Calculated properties

DFT (r2SCAN) run on crystalline NiIn finished: relative volume change upon formation from the pure elements = -7.49 %, enthalpy of formation = -43.0 kJ/mol, energy relative to the lowest-energy decomposition products = -7.0 kJ/mol
DFT (r2SCAN) run on Ag3Sn with Au on 5 of 18 Ag sites and Bi on 1 of 6 Sn sites finished: relative volume change upon formation from the pure elements = -5.63 %, enthalpy of formation = -0.0315 eV/atom, energy relative to the lowest-energy decomposition products = 0.049 eV/atom
DFT (r2SCAN) run on CuSn with 2 of 10 Cu atoms replaced by Pd and 2 of 10 Sn atoms by Ga finished: relative volume change upon formation from the pure elements = -4.00 %, enthalpy of formation = -0.140 eV/atom, energy relative to the lowest-energy decomposition products = 0.042 eV/atom
DFT (r2SCAN) run on Cu7In3 with Sb on 5 of 12 In sites (remark: it fails the test of stability) finished: relative volume change upon formation from the pure elements = -10.30 %, enthalpy of formation = 0.0371 eV/atom, energy relative to the lowest-energy decomposition products = 0.1056 eV/atom
DFT (r2SCAN) run on Bi-doped AgIn2 (Bi on 8/16 In sites) (remark: it fails the test of stability) finished: relative volume change upon formation from the pure elements = -7.53 %, enthalpy of formation = 0.0516 eV/atom, energy relative to the lowest-energy decomposition products = 0.089 eV/atom
DFT (r2SCAN) run on Pt-doped AgIn2 (Pt on 4/8 Ag sites) (remark: it fails the test of stability) finished: relative volume change upon formation from the pure elements = -6.93 %, enthalpy of formation = -0.266 eV/atom, energy relative to the lowest-energy decomposition products = 0.060 eV/atom
DFT (r2SCAN) run on crystalline Au2Bi finished: relative volume change upon formation from the pure elements = -10.15 %, enthalpy of formation = 5.16 kJ/mol, energy relative to the lowest-energy decomposition products = 5.16 kJ/mol, Young's modulus E = 64.000 GPa, incompressibility = 110.7 GPa, modulus of elasticity in shear = 22.8 GPa
DFT (r2SCAN) run on Cu3Sn with 6 of 30 Cu atoms replaced by Zn and 4 of 10 Sn atoms by Bi (remark: it fails the test of stability) finished: relative volume change upon formation from the pure elements = -6.92 %, enthalpy of formation = 0.0636 eV/atom, energy relative to the lowest-energy decomposition products = 0.11 eV/atom
DFT (r2SCAN) run on Cu9Al4 with 11 of 36 Cu atoms replaced by Pt and 6 of 16 Al atoms by Zn (remark: it fails the test of stability) finished: relative volume change upon formation from the pure elements = -1.77 %, enthalpy of formation = -0.409 eV/atom, energy relative to the lowest-energy decomposition products = 0.063 eV/atom
DFT (r2SCAN) run on Cu9In4 with 11 of 36 Cu atoms replaced by Pd and 8 of 16 In atoms by Bi (remark: it fails the test of stability) finished: relative volume change upon formation from the pure elements = -11.1 %, enthalpy of formation = -0.0937 eV/atom, energy relative to the lowest-energy decomposition products = 0.12 eV/atom
DFT (r2SCAN) run on Pd-doped Ni2In (Pd on 5/16 Ni sites) (remark: it fails the test of stability) finished: relative volume change upon formation from the pure elements = -13.41 %, enthalpy of formation = -0.2035 eV/atom, energy relative to the lowest-energy decomposition products = 0.0980 eV/atom
DFT (r2SCAN) run on Fe-doped Au4Al (Fe on 8/16 Au sites) (remark: it fails the test of stability) finished: relative volume change upon formation from the pure elements = 0.62 %, enthalpy of formation = -0.1096 eV/atom, energy relative to the lowest-energy decomposition products = 0.0813 eV/atom
DFT (r2SCAN) run on Co-doped AuSn4 (Co on 2/4 Au sites) finished: relative volume change upon formation from the pure elements = -4.66 %, enthalpy of formation = -0.0522 eV/atom, energy relative to the lowest-energy decomposition products = 0.0016 eV/atom
DFT (r2SCAN) run on FeAl6 finished: relative volume change upon formation from the pure elements = -4.32 %, enthalpy of formation = -86.8 kJ/mol, energy relative to the lowest-energy decomposition products = -8.4 kJ/mol, Young's modulus E = 169 GPa, incompressibility = 118 GPa, modulus of elasticity in shear = 67 GPa
DFT (r2SCAN) run on Ag-doped PdSn3 (Ag on 4/8 Pd sites) finished: relative volume change upon formation from the pure elements = -2.60 %, enthalpy of formation = -0.121 eV/atom, energy relative to the lowest-energy decomposition products = 0.038 eV/atom
DFT (r2SCAN) run on Ag9In4 with 7 of 36 Ag atoms replaced by Ni and 3 of 16 In atoms by Sb (remark: it fails the test of stability) finished: relative volume change upon formation from the pure elements = -7.93 %, enthalpy of formation = -0.0289 eV/atom, energy relative to the lowest-energy decomposition products = 0.073 eV/atom
DFT (r2SCAN) run on Cu3Sn with Au on 3 of 30 Cu sites and In on 2 of 10 Sn sites finished: relative volume change upon formation from the pure elements = -8.52 %, enthalpy of formation = -0.0139 eV/atom, energy relative to the lowest-energy decomposition products = 0.046 eV/atom
DFT (r2SCAN) run on Au2Ga finished: relative volume change upon formation from the pure elements = -4.95 %, enthalpy of formation = -39.6 kJ/mol, energy relative to the lowest-energy decomposition products = 2.64 kJ/mol
DFT (r2SCAN) run on Co-doped CuSn (Co on 4/10 Cu sites) finished: relative volume change upon formation from the pure elements = -7.39 %, enthalpy of formation = -0.0177 eV/atom, energy relative to the lowest-energy decomposition products = 0.0182 eV/atom
DFT (r2SCAN) run on Ni3Sn4 with Zn on 1 of 9 Ni sites finished: relative volume change upon formation from the pure elements = -11.4 %, enthalpy of formation = -0.212 eV/atom, energy relative to the lowest-energy decomposition products = 0.0102 eV/atom
DFT (r2SCAN) run on Au4Al finished: relative volume change upon formation from the pure elements = -1.32 %, enthalpy of formation = -102.5 kJ/mol, energy relative to the lowest-energy decomposition products = -6.0 kJ/mol, Young's modulus E = 61.2 GPa, incompressibility = 142 GPa, modulus of elasticity in shear = 21 GPa
DFT (r2SCAN) run on crystalline PdSn3 finished: relative volume change upon formation from the pure elements = -5.93 %, enthalpy of formation = -116.0 kJ/mol, energy relative to the lowest-energy decomposition products = 5.6 kJ/mol, Young's modulus E = 82.8 GPa, incompressibility = 73 GPa, modulus of elasticity in shear = 32 GPa
DFT (r2SCAN) run on Al-doped CuSn (Al on 5/10 Sn sites) (remark: it fails the test of stability) finished: relative volume change upon formation from the pure elements = 1.06 %, enthalpy of formation = -0.0332 eV/atom, energy relative to the lowest-energy decomposition products = 0.1399 eV/atom
DFT (r2SCAN) run on In-doped Pt2Al3 (In on 1/12 Al sites) finished: relative volume change upon formation from the pure elements = 0.642 %, enthalpy of formation = -1.027 eV/atom, energy relative to the lowest-energy decomposition products = 0.022 eV/atom
DFT (r2SCAN) run on CuSn with Ag on 2 of 10 Cu sites finished: relative volume change upon formation from the pure elements = -2.92 %, enthalpy of formation = -0.0223 eV/atom, energy relative to the lowest-energy decomposition products = 0.021 eV/atom
DFT (r2SCAN) run on PtGa with 1 of 12 Pt atoms replaced by Ni and 4 of 12 Ga atoms by Al finished: relative volume change upon formation from the pure elements = -11.7 %, enthalpy of formation = -0.796 eV/atom, energy relative to the lowest-energy decomposition products = 0.0013 eV/atom
DFT (r2SCAN) run on Pt7Zn12 with Sb on 7 of 24 Zn sites (remark: it fails the test of stability) finished: relative volume change upon formation from the pure elements = -2.82 %, enthalpy of formation = -0.3820 eV/atom, energy relative to the lowest-energy decomposition products = 0.1631 eV/atom
DFT (r2SCAN) run on Sb-doped Ni3Sn (Sb on 3/6 Sn sites) finished: relative volume change upon formation from the pure elements = -18.0 %, enthalpy of formation = -0.125 eV/atom, energy relative to the lowest-energy decomposition products = 0.021 eV/atom
DFT (r2SCAN) run on Pd3Sn finished: relative volume change upon formation from the pure elements = -11.4 %, enthalpy of formation = -208.8 kJ/mol, energy relative to the lowest-energy decomposition products = -40 kJ/mol
DFT (r2SCAN) run on Cu3Sn with Fe on 6 of 30 Cu sites finished: relative volume change upon formation from the pure elements = -9.41 %, enthalpy of formation = 0.0202 eV/atom, energy relative to the lowest-energy decomposition products = 0.047 eV/atom
DFT (r2SCAN) run on crystalline AgAl finished: relative volume change upon formation from the pure elements = -0.383 %, enthalpy of formation = -4.62 kJ/mol, energy relative to the lowest-energy decomposition products = -4.6 kJ/mol, Young's modulus E = 103 GPa, incompressibility = 102 GPa, modulus of elasticity in shear = 39 GPa
DFT (r2SCAN) run on CuSn with Ni on 5 of 10 Cu sites finished: relative volume change upon formation from the pure elements = -8.10 %, enthalpy of formation = -0.172 eV/atom, energy relative to the lowest-energy decomposition products = -0.0096 eV/atom